Within PBE0, a vacancy–Hf defect pair (VO–HfSi) in α-quartz silicon dioxide is found to have a pair binding energy for Hf$_\text{Si}^{0}$ + V$_\text{O}^{0}$ -> (Hf$_\text{Si}$-V$_\text{O}$)$^{0}$ (isolated defects minus complex) of 0.06 eV and a pair binding energy for Hf$_\text{Si}^{0}$ + V$_\text{O}^{-}$ -> (Hf$_\text{Si}$-V$_\text{O}$)$^{-}$ (isolated defects minus complex) of 0.74 eV. Within r2SCAN+U, thallium cobalt trichloride (space group Pbca) is found to have a number of 6s electrons per thallium atom in filled states of 2.0, a DOS-weighted average of E − E$_{VBM}$ over occupied Tl 6s states of -3.00 eV, a number of 6p electrons per thallium atom in filled states of 0.7, a number of 3d electrons per cobalt atom in filled states of 7.2, a DOS-weighted average of E − E$_{VBM}$ over occupied Co 3d states of -2.91 eV and a number of 3p electrons per chlorine atom in filled states of 5.5. NiAl(110) on a HfC(001) (rock salt structure) substrate was studied in r2SCAN+rVV10, where its W$_{sep}$ equals 2.36 J m-2, its work of adhesion (capped at twice the metal surface energy) equals 2.36 J m-2, its equilibrium wetting angle θ$_{eq}$ equals 80 deg and its interfacial separation equals 2.22 Å. Within r²SCAN, NbAgZn$_{6}$ (space group P4/mmm) is found to have an electronic density of states at the Fermi level N(E$_{F}$) of 0.40 per eV per atom. Within PBEsol, Sr2CaZn3 (space group P4/mmm) (remark: without LO-TO splitting) is found to have an ω$_{max}$(Γ) of 165 cm-1. Mg$_{3}$Y$_{6}$Cu$_{2}$Ni (space group Cmmm) (+1% biaxial strain in the (010) plane) was studied in HSE06, where its atomic volume equals 24.7 Å^3/atom. scandium sesquisulfide (space group Pbcn) was studied in r2SCAN+rVV10, where its heat of formation equals -2.14 eV/atom. In experiments on Sc2S3 (Fddd), the formation enthalpy is -1171.5 kJ/mol (298 K). Nb$_{4}$B$_{2}$SnAs(11$\bar{2}$0) (space group P$\bar{6}$m2) (5.0 Å film) was studied in PBEsol, where its surface energy σ equals 2.68 J m-2.